First-principles data

r2SCAN meta-GGA predicts that ZrTiIr (No. 74) has a longest distance from Ir to its first shell of neighbours of 3.165 Å.